{"compound": "Dy3AgGeS7", "space_group": "P6_3, no. 173", "system": "strontium dopant on a silver site, in the growth regime where the defect forms most readily", "method": "r2SCAN with HSE06 band edges", "formation energy with Fermi level at valence band top (charge +1) [eV]": 1.51, "formation energy with Fermi level at valence band top (charge 0) [eV]": 4.24, "formation energy with Fermi level at valence band top (charge -1) [eV]": 6.28}
{"compound": "ZnIn2Te3Se", "space_group": "P1, no. 1", "system": "lithium dopant on a zinc site, in the growth regime where the defect forms most readily", "method": "r2SCAN+rVV10 with HSE06 band edges", "formation energy with Fermi level at valence band top (charge 0) [eV]": 1.09, "formation energy with Fermi level at valence band top (charge -1) [eV]": 1.14}
{"compound": "Pb5Ti5O14", "space_group": "P1, no. 1", "system": "vacant oxygen site, Wyckoff 1a (0.8, 0.89, 0.59), at the chemical potential limit that most favors the defect", "method": "r2SCAN with HSE06 band edges", "remark": "further charges may be stable", "formation energy with Fermi level at valence band top (charge +4) [eV]": 0.50, "formation energy with Fermi level at valence band top (charge +3) [eV]": 1.05, "formation energy with Fermi level at valence band top (charge +2) [eV]": 1.31, "formation energy with Fermi level at valence band top (charge 0) [eV]": 2.43}
{"compound": "BaTa2O6", "space_group": "P-31m, no. 162", "system": "vacant tantalum site, in the growth regime where the defect forms most readily", "method": "r2SCAN with HSE06 band edges", "formation energy with Fermi level at valence band top (charge -5) [eV]": 20.73}
{"compound": "Sr6Sc2Al4O15", "space_group": "C2, no. 5", "system": "silicon dopant on an aluminum site, Wyckoff 4c, x = 0.02, y = 0.5, z = 0.23, in the chemical potential limit that most favors the defect", "method": "r2SCAN with HSE06 band edges", "formation energy with Fermi level at valence band top (charge +1) [eV]": -3.86}
{"compound": "perovskite CaSnO3", "system": "oxygen self-interstitial, in the growth regime where the defect forms most readily", "method": "r2SCAN with HSE06 band edges", "formation energy with Fermi level at valence band top (charge +1) [eV]": 1.98, "formation energy with Fermi level at valence band top (charge 0) [eV]": 3.17, "formation energy with Fermi level at valence band top (charge -1) [eV]": 6.67, "formation energy with Fermi level at valence band top (charge -2) [eV]": 9.84}
{"compound": "CaGa2Se4", "space_group": "Fddd", "system": "interstitial Ga, in the growth that favours it most", "method": "r2SCAN with HSE06 band edges", "remark": "further charges may be stable", "formation energy with Fermi level at valence band top (charge +3) [eV]": -0.70, "formation energy with Fermi level at valence band top (charge +2) [eV]": -0.14, "formation energy with Fermi level at valence band top (charge +1) [eV]": 0.00}
{"compound": "C8H12Br2O4", "space_group": "P2_1/c, no. 14", "system": "fluorine dopant on an oxygen site, Wyckoff 4e, x = 0.45, y = 0.14, z = 0.26, equilibrated with the competing phases the compound would decompose into", "method": "r2SCAN+rVV10 with HSE06 band edges", "formation energy with Fermi level at valence band top (charge 0) [eV]": 1.64, "formation energy with Fermi level at valence band top (charge -1) [eV]": 5.32}
{"compound": "Sc4SeS5", "space_group": "C2/m", "system": "interstitial Sc, in the growth that favours it most", "method": "r2SCAN with HSE06 band edges", "remark": "further charges may be stable; Its formation energy is below zero at every Fermi level, so either the crystal takes up this defect in bulk, or a competing phase that would limit it isn't listed", "formation energy with Fermi level at valence band top (charge +3) [eV]": -5.26, "formation energy with Fermi level at valence band top (charge +2) [eV]": -4.43, "formation energy with Fermi level at valence band top (charge +1) [eV]": -3.51, "formation energy with Fermi level at valence band top (charge 0) [eV]": -2.54}
{"compound": "Sr3P6O6N8", "space_group": "P-3, no. 147", "system": "fluorine dopant on an oxygen site, in equilibrium with the host's decomposition products", "method": "r2SCAN with HSE06 band edges", "remark": "further charges may be stable", "formation energy with Fermi level at valence band top (charge +1) [eV]": -0.30, "formation energy with Fermi level at valence band top (charge 0) [eV]": 3.11, "formation energy with Fermi level at valence band top (charge -1) [eV]": 5.78}
{"compound": "Sr2Al2O5", "space_group": "Ima2", "system": "Cl on O's site, site 8c at 0.14 0.05 0.49, in the growth that favours it most", "method": "r2SCAN with HSE06 band edges", "formation energy with Fermi level at valence band top (charge +1) [eV]": -0.33, "formation energy with Fermi level at valence band top (charge 0) [eV]": 3.66, "formation energy with Fermi level at valence band top (charge -1) [eV]": 7.83}
{"compound": "KAuS5", "space_group": "Ibam, no. 72", "system": "vacant gold site, in the growth regime where the defect forms most readily", "method": "r2SCAN with HSE06 band edges", "remark": "From another starting structure this defect rearranged the whole cell, so a lower form exists, its energies are upper limits, and its levels may be wrong", "formation energy with Fermi level at valence band top (charge +1) [eV]": 0.28, "formation energy with Fermi level at valence band top (charge 0) [eV]": 1.04, "formation energy with Fermi level at valence band top (charge -1) [eV]": 2.18}
{"compound": "ordered Hg0.5Zn0.5S", "space_group": "Cm, no. 8", "system": "hydrogen interstitial, in the growth regime where the defect forms most readily", "method": "r2SCAN with HSE06 band edges", "formation energy with Fermi level at valence band top (charge +1) [eV]": 0.17, "formation energy with Fermi level at valence band top (charge 0) [eV]": 1.69, "formation energy with Fermi level at valence band top (charge -1) [eV]": 3.94}
{"compound": "α-NbO2", "space_group": "I41/a", "system": "O vacancy, site 16f at 0.12 0.01 0.26, in the growth that favours it most", "method": "r2SCAN with HSE06 band edges", "remark": "further charges may be stable; The perfect crystal gains by a distortion that a defect or a carrier set off in another calculation, so it is probably unstable at 0 K, and these numbers are for the undistorted form", "formation energy with Fermi level at valence band top (charge +2) [eV]": 0.65, "formation energy with Fermi level at valence band top (charge +1) [eV]": 1.15, "formation energy with Fermi level at valence band top (charge 0) [eV]": 2.02}
{"compound": "sulvanite-type Cu3VTe4", "space_group": "P-43m, no. 215", "system": "vacant copper site, in the growth regime where the defect forms most readily", "method": "r2SCAN+rVV10 with HSE06 band edges", "formation energy with Fermi level at valence band top (charge 0) [eV]": 0.97, "formation energy with Fermi level at valence band top (charge -1) [eV]": 1.06}
{"compound": "chalcopyrite AgGaSe2", "space_group": "I-42d", "system": "F on Se's site, in the growth that favours it most", "method": "r2SCAN+rVV10 with HSE06 band edges", "formation energy with Fermi level at valence band top (charge +1) [eV]": 0.77, "formation energy with Fermi level at valence band top (charge 0) [eV]": 2.10, "formation energy with Fermi level at valence band top (charge -1) [eV]": 2.80}